Calculated properties

W-Ni-In compound WNi6In in No. 123; BEEF-vdW; conventional cell volume: 101.5 Å³; number of atoms in the cell: 8
YCoZnGe2 (yttrium cobalt zinc germanide) in No. 51; r2SCAN; cell volume: 170.1 Å³; number of formula units Z: 2
NiRhCl6 (nickel rhodium chloride) in No. 5; LDA; cell volume V: 315.7 Å³; number of atoms in the cell: 16
Zr-In compound Zr2In in No. 63; PBEsol; cell volume: 259.4 Å³; number of formula units Z: 4
La2Ga2O2Se3S in No. 26; HSE12s+SOC; cell volume V (20 atoms): 396.7 Å³
LiGaS2 in Pna21; r2SCAN+rVV10; unit cell volume (Z = 4): 316.5 Å³
TaNb3Pt4Si4 (tantalum niobium platinum silicide) in No. 6; r2SCAN; conventional cell volume: 182.0 Å³; number of formula units Z: 1
Zr7WMo8O32 (zirconium tungsten molybdenum oxide) in No. 121; r2SCAN+U; unit-cell volume (96 atoms): 1005 Å³
Te-I; PBE+D4; cell volume: 98.06 Å³; number of atoms in the cell: 3
MoTe2 in P21/m; PBE+D3(BJ); unit cell volume (12 atoms): 291.0 Å³
Re2AsO6 in No. 15; r2SCAN; unit cell volume (Z = 4): 425.5 Å³
BaTaNbF6 (barium tantalum niobium fluoride) in No. 149; HISS+SOC; cell volume V (9 atoms): 135.2 Å³
MgAl2ZrO6 (magnesium aluminum zirconium oxide) in No. 123; PBE; cell volume V: 98.13 Å³; number of atoms in the cell: 10
SbScSeSTe in Cm; r2SCAN+D3(BJ); volume of the unit cell (20 atoms): 539.0 Å³; volume per atom: 26.95 Å³
dolomite-type BaTi(BO3)2; r2SCAN; volume of the unit cell (hexagonal axes, Z = 3): 360.9 Å³
MgPb2S2Se in No. 156; PBEsol; unit cell volume (6 atoms): 143.3 Å³